First-principles data

WMo$_{3}$Se$_{7}$Te in P3m1, under 4.5 GPa pressure / rVV10 (remark: without LO-TO splitting) / highest phonon wavenumber at q = 0 (without LO–TO splitting) 339 cm^-1
FeTi$_{3}$Sn$_{2}$(PO$_{4}$)$_{6}$ in P1 / r2SCAN+U / number of 3d electrons per iron atom in filled states 6.1 / band center ε_3d − E$_{VBM}$ of occupied Fe states -3.34 eV / number of 3d electrons per titanium atom in filled states 1.9 / band center ε_3d − E$_{VBM}$ of occupied Ti states -6.08 eV / number of 5s electrons per tin atom in filled states 1.8 / band center ε_5s − E$_{VBM}$ of occupied Sn states -4.76 eV
Cu2CdSnTe3Se in Cm, holes / r2SCAN + spin-orbit coupling (remark: The undoped crystal's own electrons and holes change the coefficient by 10 μV/K or more up to 10¹⁹ per cm³ at 300 K, up to 10²⁰ at 600 K and up to 10²⁰ at 900 K, and the second set's often at heavier doping and lower temperature too. Those values, of which some even have their sign reversed, hang on the gap, and on giving electrons and holes the same relaxation time. r2SCAN usually makes a gap too narrow. HSE06 gives these bands a gap of 0.51 eV) / thermopower at 900 K for a doping level of 1e+18 cm⁻³ -43 μV/K / thermopower at 900 K for a doping level of 1e+19 cm⁻³ -19 μV/K / thermopower at 900 K for a doping level of 1e+20 cm⁻³ 152 μV/K / thermopower at 900 K for a doping level of 1e+21 cm⁻³ 114 μV/K
Fe$_{4}$Ni$_{3}$Pt$_{4}$ in Immm / r2SCAN / bulk elastic modulus 212 GPa
Pd$_{7}$SnSb$_{2}$Te$_{2}$ in I4/mmm / r2SCAN / N(E$_{F}$) including spin-orbit coupling 0.37 per eV per atom
Nb2MoWO10 in P-4m2 / HSE06 (remark: doubtful: it includes the strain energy of another functional's geometry) / formation energy -2.3 eV per atom
rhombohedral calcium manganese tungsten oxide (Ca2MnWO6) in R3, #146 / r2SCAN+U / electron density-of-states effective mass 7.3 mₑ / 300 K effective density of conduction-band states N$_{C}$ 4.9e+20 cm⁻³ / CB1–CB2 separation within the CBM spin channel 0.04 eV / effective mass of holes 8.9 mₑ / valence band DOS mass 13 mₑ / effective density of states in the valence band at 300 K 1.1e+21 cm⁻³
PdNi$_{2}$AuIn$_{2}$ in Cmmm / r2SCAN / optical reflectance for 589 nm light 55.66 % / refractive index at a wavelength of 589 nm 2.180 / Im(ñ) at 589 nm 3.091 / refractive index at a wavelength of 193 nm 1.196 / Im(ñ) at 193 nm 1.716